Simulation summary

orthorhombic SrAcCuSe3 in Cmcm by HSE06 -> cell volume V (Z = 4) 674.9 Å³
tetragonal ZrGeO4 in I4_1/a by vdW-DF3-opt2 -> unit cell volume 253.8 Å³, number of atoms in the cell 24
Nb3Cr2Mo4 in P-3m1 by PBEsol -> cell volume 135.7 Å³, number of formula units Z 1
trigonal CsK2Cl3 in P-3m1 by r2SCAN -> conventional cell volume (Z = 1) 208.1 Å³, volume per atom 34.68 Å³
triclinic ScWO4 in P-1 by r2SCAN -> unit-cell volume 137.8 Å³, number of atoms in the cell 12, volume per atom 11.48 Å³
hexagonal HoRh3B2 in P6/mmm by r2SCAN -> unit cell volume 77.88 Å³, number of formula units Z 1
orthorhombic Cs2S3 in Cmc2_1 by PET-MAD-S 1.6 (machine-learned potential) -> volume of the conventional unit cell (20 atoms) 696.0 Å³
orthorhombic NiGe2 in Pnnm by r²SCAN+rVV10 -> cell volume (6 atoms) 90.93 Å³, volume per atom 15.15 Å³
orthorhombic Sr3EuMg4Bi8 in Amm2 by r2SCAN -> conventional cell volume 1020 Å³, number of atoms in the cell 32
tetragonal Ag2HgGeS4 in I-42m by PET-OMat-S (machine-learned potential) -> unit cell volume (Z = 2) 380.8 Å³, volume per atom 23.80 Å³
BaLa2CdS5 in I4/mcm by PBEsol -> unit cell volume 883.7 Å³, number of formula units Z 4
orthorhombic TiMnPdCd in Pmmm by PET-OMat-S (machine-learned potential) (remark: doubtful: it relaxed to a cell whose proportions differ from the given one's by over 8%) -> unit cell volume (4 atoms) 63.30 Å³